{"formula": "potassium calcium indium arsenide (KCaInAs₂)", "sg": "I4̄m2", "xc": "HSEsol", "cell volume (Z = 2) [Å³]": 296.1, "volume per atom [Å³]": 29.61}
{"formula": "Hg₂SeTe", "sg": "P3m1", "xc": "PBE", "unit-cell volume [Å³]": 135.7, "number of formula units Z": 1}
{"formula": "K2CdZnP2", "sg": "P-6m2", "xc": "PET-MAD-S 1.6 (machine-learned potential)", "conventional cell volume [Å³]": 156.1, "number of formula units Z": 1}
{"formula": "GeSnSe4", "sg": "Imma", "xc": "PBEsol", "unit-cell volume [Å³]": 603.6, "number of atoms in the cell": 24}